optB88-vdW predicts that Cd2HfO4 [C2/m, No. 12] has a cell volume (14 atoms) of 192.2 Å³.
HSE gives kesterite Ag2ZnSnTe4 a cell volume of 518.9 Å³, a number of atoms in the cell of 16 and a volume per atom of 32.43 Å³.
r²SCAN+rVV10 predicts that (C2H8N)2(Br2)Br2 [Pmna, No. 53] has a cell volume of 605.8 Å³ and a number of atoms in the cell of 52.
GGA-PBEsol predicts that Cu3AsSe4 [Pc, No. 7] has a cell volume (Z = 2) of 325.0 Å³ and a volume per atom of 20.32 Å³.
r²SCAN+rVV10 gives Fe2Se3 [C2/m, No. 12] a cell volume of 488.8 Å³ and a number of atoms in the cell of 20.
GGA-PBEsol predicts that Mg2C3 [C2/m, No. 12] has a cell volume of 107.7 Å³ and a number of atoms in the cell of 10.
GGA-PBEsol gives hexagonal LaPO4 a cell volume of 288.4 Å³ and a number of atoms in the cell of 18.
r²SCAN gives MgPtO3 [R-3, No. 148] a cell volume (hexagonal axes, Z = 6) of 322.8 Å³.
r²SCAN+rVV10 predicts that Co2Ge3 [C2/c, No. 15] has a cell volume of 289.8 Å³ and a number of formula units Z of 4.
HSE gives SrNiSi3 [Fmm2] a cell volume (Z = 4) of 337.8 Å³ and a volume per atom of 16.89 Å³.
r²SCAN gives CuBe4Al [P63mc] a cell volume of 113.8 Å³ and a number of formula units Z of 2.
SevenNet-l3i5 (machine-learned potential) gives Na2LaYO4 [C2/m, No. 12] a cell volume (Z = 2) of 246.9 Å³ and a volume per atom of 15.43 Å³.
r²SCAN+rVV10 gives BaHgSnTe4 [Ama2, No. 40] a cell volume of 1070 Å³ and a number of atoms in the cell of 28.
HSE gives Sc5CuSe6S2 [R3m, No. 160] a cell volume (hexagonal axes) of 990.3 Å³ and a number of formula units Z of 3.
PET-MAD-S 1.6 (machine-learned potential) gives Sr6Ca6SnSi5 [P-6, No. 174] a cell volume (18 atoms) of 558.4 Å³.
HSEsol predicts that Ge3SiO8 [Immm, No. 71] has a cell volume (24 atoms) of 209.0 Å³.
HSE12s predicts that CaCu [Pm-3m, No. 221] has a cell volume (2 atoms) of 48.31 Å³.
r²SCAN+rVV10 gives K2TlAsTe3 [P2_13, No. 198] a cell volume of 1008 Å³ and a number of formula units Z of 4.
r²SCAN gives Sc5Hf3C8 [R-3m, No. 166] a cell volume (hexagonal axes, Z = 3) of 607.9 Å³.
r²SCAN+U predicts that UZr2F12 [C2/m] has a cell volume (Z = 4) of 802.8 Å³.
rigid-ion Morse (force field) predicts that BaSnTi2O7 [Imma, No. 74] has a cell volume (Z = 4) of 551.2 Å³ and a volume per atom of 12.53 Å³.
r²SCAN predicts that ScAgTe2 [P3m1, No. 156] has a cell volume of 117.1 Å³, a number of formula units Z of 1 and a volume per atom of 29.29 Å³.
r²SCAN gives Co7Al4Te2 [P4mm, No. 99] a cell volume (13 atoms) of 181.1 Å³.
r²SCAN gives SrAgAs [Immm, No. 71] a cell volume of 303.3 Å³ and a number of formula units Z of 4.